Formula & Space group & Functional & Result \\
\hline
SrCa2Pt2Zn2P4 & P-3m1 & r2SCAN meta-GGA & charge-current spin polarization P$_j$ (majority spin positive) 0.00 %; minimum directional plasma frequency 0.28 eV; maximum directional plasma frequency ω$_p$,max 4.77 eV; ρλ product 25.7 10⁻¹⁶ Ω m²; product of bulk resistivity and mean free path along the most favourable axis 17.2 10⁻¹⁶ Ω m²; rms Fermi velocity 6.84 10⁵ m/s \\
Sc$_4$Zr$_5$ & P$\bar{6}$m2 & r2SCAN meta-GGA & charge-current spin polarization P$_j$ (majority spin positive) 0.00 %; minimum directional plasma frequency 2.22 eV; maximum directional plasma frequency ω$_p$,max 2.31 eV; ρλ product 23.8 10⁻¹⁶ Ω m²; product of bulk resistivity and mean free path along the most favourable axis 22.5 10⁻¹⁶ Ω m²; resistivity–mean free path product along the least favorable axis 26.9 10⁻¹⁶ Ω m² \\
Hf$_4$InC$_3$ & P6$_3$/mmc & r2SCAN meta-GGA & charge-current spin polarization P$_j$ (majority spin positive) 0.00 %; minimum directional plasma frequency 1.70 eV; maximum directional plasma frequency ω$_p$,max 3.85 eV; ρλ product 27.4 10⁻¹⁶ Ω m²; product of bulk resistivity and mean free path along the most favourable axis 20.4 10⁻¹⁶ Ω m²; resistivity–mean free path product along the least favorable axis 87.5 10⁻¹⁶ Ω m² \\
TiRh3 & Pm-3m & r2SCAN meta-GGA & charge-current spin polarization P$_j$ (majority spin positive) 0.00 %; minimum directional plasma frequency 6.09 eV; maximum directional plasma frequency ω$_p$,max 6.09 eV; ρλ product 7.1 10⁻¹⁶ Ω m²; product of bulk resistivity and mean free path along the most favourable axis 7.1 10⁻¹⁶ Ω m²; resistivity–mean free path product along the least favorable axis 7.1 10⁻¹⁶ Ω m² \\
mitrofanovite Pt$_3$Te$_4$ & - & r2SCAN+D4 & charge-current spin polarization P$_j$ (majority spin positive) 0.00 %; rms Fermi velocity 7.64 10⁵ m/s; ħω_p,a 4.96 eV; Drude plasma frequency for E ∥ b 4.96 eV; plasma frequency ω$_p$ along c 2.99 eV; minimum directional plasma frequency 2.99 eV \\
LuTaB$_4$ & P6/mmm & r2SCAN meta-GGA & charge-current spin polarization P$_j$ (majority spin positive) 0.00 %; minimum directional plasma frequency 3.73 eV; maximum directional plasma frequency ω$_p$,max 5.12 eV; ρλ product 18.4 10⁻¹⁶ Ω m²; product of bulk resistivity and mean free path along the most favourable axis 15.4 10⁻¹⁶ Ω m²; resistivity–mean free path product along the least favorable axis 29.7 10⁻¹⁶ Ω m² \\
Zr$_2$AsSe & R3m & r2SCAN meta-GGA & charge-current spin polarization P$_j$ (majority spin positive) 0.00 %; minimum directional plasma frequency 3.55 eV; maximum directional plasma frequency ω$_p$,max 4.48 eV; ρλ product 14.0 10⁻¹⁶ Ω m²; product of bulk resistivity and mean free path along the most favourable axis 10.4 10⁻¹⁶ Ω m²; resistivity–mean free path product along the least favorable axis 16.9 10⁻¹⁶ Ω m² \\
CsHf$_2$Zr$_4$Si$_3$Te$_6$ & C2/m & r2SCAN meta-GGA & charge-current spin polarization P$_j$ (majority spin positive) 0.00 %; minimum directional plasma frequency 0.16 eV; maximum directional plasma frequency ω$_p$,max 3.62 eV; ρλ product 37.5 10⁻¹⁶ Ω m²; product of bulk resistivity and mean free path along the most favourable axis 25.0 10⁻¹⁶ Ω m²; rms Fermi velocity 6.53 10⁵ m/s \\
AuNSr₂ & Cmcm, orthorhombic & r2SCAN meta-GGA & charge-current spin polarization P$_j$ (majority spin positive) 0.00 %; minimum directional plasma frequency 0.40 eV; maximum directional plasma frequency ω$_p$,max 1.07 eV; ρλ product 240.3 10⁻¹⁶ Ω m²; product of bulk resistivity and mean free path along the most favourable axis 160.1 10⁻¹⁶ Ω m²; resistivity–mean free path product along the least favorable axis 774.3 10⁻¹⁶ Ω m² \\
PtZn$_4$ & Cmcm & r2SCAN meta-GGA & charge-current spin polarization P$_j$ (majority spin positive) 0.00 %; minimum directional plasma frequency 4.81 eV; maximum directional plasma frequency ω$_p$,max 7.42 eV; ρλ product 12.8 10⁻¹⁶ Ω m²; product of bulk resistivity and mean free path along the most favourable axis 9.7 10⁻¹⁶ Ω m²; resistivity–mean free path product along the least favorable axis 18.9 10⁻¹⁶ Ω m² \\
Pt$_2$Ga$_2$Ge & P$\bar{3}$m1 & r2SCAN meta-GGA & charge-current spin polarization P$_j$ (majority spin positive) 0.00 %; minimum directional plasma frequency 3.29 eV; maximum directional plasma frequency ω$_p$,max 6.10 eV; ρλ product 14.1 10⁻¹⁶ Ω m²; product of bulk resistivity and mean free path along the most favourable axis 11.3 10⁻¹⁶ Ω m²; resistivity–mean free path product along the least favorable axis 27.7 10⁻¹⁶ Ω m² \\
AgIn & Cmcm & r2SCAN+rVV10 & charge-current spin polarization P$_j$ (majority spin positive) 0.00 %; rms Fermi velocity 12.57 10⁵ m/s; minimum directional plasma frequency 6.85 eV; ρλ product 11.1 10⁻¹⁶ Ω m²; product of bulk resistivity and mean free path along the most favourable axis 10.2 10⁻¹⁶ Ω m²; resistivity–mean free path product along the least favorable axis 13.4 10⁻¹⁶ Ω m² \\
Sc$_3$Se$_2$S$_2$ & C2/m & r2SCAN meta-GGA & charge-current spin polarization P$_j$ (majority spin positive) 0.00 %; minimum directional plasma frequency 2.50 eV; maximum directional plasma frequency ω$_p$,max 3.75 eV; ρλ product 27.3 10⁻¹⁶ Ω m²; product of bulk resistivity and mean free path along the most favourable axis 18.5 10⁻¹⁶ Ω m²; resistivity–mean free path product along the least favorable axis 40.7 10⁻¹⁶ Ω m² \\